DFT results

- CeScBr6 (P-31m): r2SCAN+rVV10 unit cell volume (8 atoms) 278.6 Å³
- V3Mo3Sb2 (R32): PBEsol unit cell volume (hexagonal axes) 366.5 Å³, number of formula units Z 3
- Hf3TiC4 (Pmmm): PBEsol unit cell volume 93.49 Å³, number of formula units Z 1
- KTlCl2 (P-3m1): PBE unit cell volume 133.9 Å³, number of formula units Z 1